At the r2SCAN level, CuAgPb2S2F2 (P-4m2, no. 115) shows a conventional cell volume of 144.7 Å³, a number of atoms in the cell of 8 and a volume per atom of 18.09 Å³.
At the vdW-DF3-opt1 level, ZnPd3Sc2Si4 (P-4m2, no. 115) shows a conventional cell volume (Z = 1) of 158.9 Å³.
According to r2SCAN+rVV10, EuGe (Cmcm) has a volume of the unit cell (Z = 4) of 205.3 Å³.
At the r2SCAN+rVV10 level, SnTl4 (R-3m, no. 166) shows a cell volume (hexagonal axes) of 428.4 Å³ and a number of atoms in the cell of 15.
At the LDA level, cuprite (red copper oxide) shows a conventional cell volume of 73.13 Å³ and a number of atoms in the cell of 6.
At the r2SCAN level, Zn3HgS2Se2 (P3m1, no. 156) shows a unit cell volume of 180.9 Å³ and a number of atoms in the cell of 8.
At the r2SCAN level, IrAgRbF6 (C2, no. 5) shows a conventional cell volume (18 atoms) of 347.0 Å³.
According to r2SCAN+rVV10, Ag2Pd5 (C2/c, no. 15) has a unit cell volume of 429.6 Å³, a number of atoms in the cell of 28 and a volume per atom of 15.34 Å³.
At the PBEsol level, YSeO (Cmce, no. 64) shows a volume of the conventional unit cell (Z = 8) of 420.4 Å³.
At the PET-OMat-S (machine-learned potential) level, NiIr4 (R-3m, no. 166) shows a cell volume V (hexagonal axes, Z = 3) of 208.4 Å³ and a volume per atom of 13.89 Å³.
At the r2SCAN level, Cu4Pd3Co (Im-3m, no. 229) shows a conventional cell volume of 206.6 Å³ and a number of formula units Z of 2.
According to PBEsol, La2GaSi3 (C2) has a volume of the conventional unit cell of 256.1 Å³ and a number of atoms in the cell of 12.
At the r2SCAN level, Sn3ZnNiMg3 (Cm, no. 8) shows a cell volume V of 350.6 Å³ and a number of formula units Z of 2.
At the PET-OMAD-S (machine-learned potential) level, ordered Ba0.75Ca0.25Te (Cmmm, no. 65) shows a volume of the unit cell (16 atoms) of 628.0 Å³ and a volume per atom of 39.25 Å³.
At the r2SCAN level, disodium carbonate (Cc, no. 9) shows a unit cell volume of 269.8 Å³, a number of formula units Z of 4 and a volume per atom of 11.24 Å³.
At the Stillinger-Weber (force field) level, Zn7S3Te4 (Imm2, no. 44) shows a cell volume (Z = 2) of 690.5 Å³ and a volume per atom of 24.66 Å³.
According to r2SCAN+U, BiCoO5P (P21/c, no. 14) has a unit cell volume of 410.9 Å³, a number of atoms in the cell of 32 and a volume per atom of 12.84 Å³.
At the r2SCAN level, FeTa4Si3 (I4/mcm, no. 140) shows a conventional cell volume of 479.4 Å³, a number of atoms in the cell of 32 and a volume per atom of 14.98 Å³.
According to HSE06, Ni2MnGd2 (Immm, no. 71) (remark: doubtful: it relaxed to a cell whose proportions differ from the given one's by over 8%) has a cell volume of 199.0 Å³, a number of atoms in the cell of 10 and a volume per atom of 19.90 Å³.
According to PBEsol, L12 Pt3Fe (Pm-3m, no. 221) (remark: not the ground state) has a cell volume V of 57.35 Å³ and a number of formula units Z of 1.
At the PBE level, magnesium thioaluminate (R-3m, no. 166) shows a unit cell volume (hexagonal axes) of 475.0 Å³ and a number of atoms in the cell of 21.
At the MS-B86bl level, AlBN2 (Pmn21, no. 31) shows a cell volume (8 atoms) of 65.06 Å³.
At the PET-OMat-S (machine-learned potential) level, In2GaAs2P5 (R3m) shows a cell volume (hexagonal axes) of 718.5 Å³ and a number of formula units Z of 3.
At the r2SCAN level, Ca5Ti3Ta4N12 (P-3m1) shows a cell volume V (Z = 1) of 275.5 Å³.
According to PET-MAD-S 1.6 (machine-learned potential), BiY4La4Sb3 (I4mm, no. 107) has a conventional cell volume of 754.5 Å³ and a number of formula units Z of 2.
At the PET-OMAD-S (machine-learned potential) level, Zn2AgMgSe4 (I-42m, no. 121) shows a unit cell volume (16 atoms) of 382.0 Å³.
At the PBEsol level, PdPt2Ni2Ru (P4mm, no. 99) shows a cell volume (Z = 1) of 78.93 Å³.
According to r2SCAN+rVV10, BeCuTlSe2 (I-4m2, no. 119) has a unit cell volume of 203.1 Å³ and a number of formula units Z of 2.
At the r2SCAN+rVV10 level, RhBi24As7S48 (P1, no. 1) shows a unit cell volume (80 atoms) of 2019 Å³.
According to r2SCAN+rVV10, SnCd2MgS4 (Imm2, no. 44) has a volume of the conventional unit cell of 402.6 Å³, a number of formula units Z of 2 and a volume per atom of 25.16 Å³.
According to r2SCAN, AlKO3 (P4mm, no. 99) has a unit-cell volume (Z = 1) of 69.23 Å³.
According to r2SCAN, Y2AgSn (Amm2) has a cell volume V of 212.8 Å³, a number of atoms in the cell of 8 and a volume per atom of 26.60 Å³.